Calculated properties

We ran r²SCAN on orthorhombic Ti₆WCo₅ (Cmmm, No. 65) and found that its cell volume is 330.2 Å³, its number of atoms in the cell is 24 and its volume per atom is 13.76 Å³.
We ran r²SCAN on Ca2PtTe (Fm-3m) and found that its volume of the conventional unit cell is 399.4 Å³ and its number of atoms in the cell is 16.
When hexagonal BaNb₄O₁₁ (P6₃22, No. 182) is calculated with r²SCAN, the unit cell volume is 433.0 Å³, the number of atoms in the cell is 32 and the volume per atom is 13.53 Å³.
When tetragonal InAl₂P₃ (I4̄m2, No. 119) is calculated with PET-OMAD-S (machine-learned potential), the unit cell volume (12 atoms) is 263.7 Å³.
When monoclinic Sn₃S₅Se (Cm, No. 8) is calculated with rev-vdW-DF2, the unit-cell volume (18 atoms) is 425.0 Å³.
We ran r²SCAN on orthorhombic Pd₅Ag₂Si₃ (Pmc2₁, No. 26) and found that its conventional cell volume (Z = 4) is 594.4 Å³ and its volume per atom is 14.86 Å³.
We ran AM05 on hexagonal Sc₃RuGa₂Al₃ (P6̄2m, No. 189) and found that its volume of the unit cell (9 atoms) is 155.5 Å³ and its volume per atom is 17.28 Å³.
We ran r²SCAN on tetragonal ScSbO₄ (P4̄2₁m, No. 113) and found that its conventional cell volume is 141.6 Å³ and its number of atoms in the cell is 12.
We ran PBEsol on trigonal CuAuAgSn₂ (P3m1, No. 156) and found that its unit cell volume is 99.40 Å³ and its number of atoms in the cell is 5.
When orthorhombic Si₂(CN₂)N₂ (Aea2, No. 41) is calculated with HSE06, the unit-cell volume (28 atoms) is 370.4 Å³.
We ran r²SCAN on triclinic MgZr₇Ta₈C₁₆ (P1̄, No. 2) and found that its cell volume is 381.4 Å³, its number of atoms in the cell is 32 and its volume per atom is 11.92 Å³.
We ran PBEsol on Ba2Sr3Ca (Amm2) and found that its cell volume V (Z = 2) is 623.9 Å³.
When tetragonal GaAl₆BSb₈ (P4̄2m, No. 111) is calculated with PET-OMAD-S (machine-learned potential), the unit-cell volume is 439.2 Å³, the number of atoms in the cell is 16 and the volume per atom is 27.45 Å³.
When trigonal La₂GeBr₂ (P3̄m1, No. 164) is calculated with r2SCAN+D3(BJ), the cell volume V (5 atoms) is 166.3 Å³.
We ran r²SCAN on Zr6CuC4 (Cmcm) and found that its unit-cell volume is 659.6 Å³ and its number of formula units Z is 4.
When orthorhombic LuScB₄ (Pmmm, No. 47) is calculated with TM, the cell volume (6 atoms) is 62.35 Å³.
We ran r²SCAN on hexagonal Zr₃Ti₃Ga₂Si (P6̄2m, No. 189) and found that its unit cell volume (Z = 1) is 164.3 Å³.
We ran PBE on orthorhombic Lu₄La₂Mn₂₃ (Imm2, No. 44) and found that its volume of the conventional unit cell is 864.8 Å³ and its number of atoms in the cell is 58.
We ran HSE06 on hexagonal V₄Ni₃ (P6/mmm, No. 191) and found that its conventional cell volume is 82.56 Å³, its number of formula units Z is 1 and its volume per atom is 11.79 Å³.
We ran r²SCAN on tetragonal CaNi₂Si₂ (I4/mmm, No. 139) and found that its cell volume is 151.4 Å³ and its number of formula units Z is 2.
We ran r2SCAN+rVV10 on rhombohedral Cs₂Au₃P₂H (R3̄m, No. 166) and found that its unit-cell volume (hexagonal axes) is 1334 Å³ and its number of formula units Z is 6.
We ran r²SCAN on orthorhombic SnGe₁₁ (C222, No. 21) and found that its cell volume V is 571.1 Å³, its number of atoms in the cell is 24 and its volume per atom is 23.79 Å³.
We ran r²SCAN on CaCu3Ge4O12 (Im-3) and found that its unit-cell volume is 376.0 Å³, its number of formula units Z is 2 and its volume per atom is 9.400 Å³.
We ran r2SCAN+rVV10 on orthorhombic SrPdSb (Cmcm, No. 63) and found that its unit-cell volume is 324.0 Å³, its number of atoms in the cell is 12 and its volume per atom is 27.00 Å³.